Calculated properties

## hexagonal YSi2(11-20) on top of rhombohedral InSe(0001)
r2SCAN+rVV10 results
remark: this method failed a lab check: work of separation
W_sep: 0.501 J/m^2

## Mg2Sn3O8 (C2/m), at 300 K
r²SCAN results
single-grain lattice thermal conductivity κl (a axis, 100 nm grain): 3.6 W/mK
lattice thermal conductivity along the b axis within a single 100 nm grain: 7.5 W/mK
c-axis lattice thermal conductivity of a single 100 nm grain: 9.0 W/mK

## dichlorodifluoromethane (Fdd2)
PBEsol+D3 results
electron effective mass: 4.03 mₑ

## Ta3LaO9 (C2/m), point defect N(O), 8j site at (0.01, 0.24, 0.77)
r2SCAN with HSE06 band edges results
remark: further charges may be stable
unpaired-spin count for q = +3: 0.00
unpaired-spin count for q = +2: 1
unpaired-spin count for q = 0: 1
unpaired-spin count for q = -1: 0.00

## Pb2AgTeO6 (R3)
r²SCAN results
enthalpy of formation: -0.96 eV/atom

## ordered Ba0.5Sr0.5AmO3 (P21/m)
r²SCAN results
electron effective mass: 4.30 mₑ

## Al7Ni3Pt2Rh2 (P4/mmm)
DFT-LDA results
mean atomic volume: 12.6 Å³ per atom

## Zn2Rh3Ba (P6/mmm), -1.2% biaxial strain parallel to (0001)
r²SCAN results
strain energy: 3.339 meV atom⁻¹
half-trace of the in-plane stress tensor (compression negative): -2.474 GPa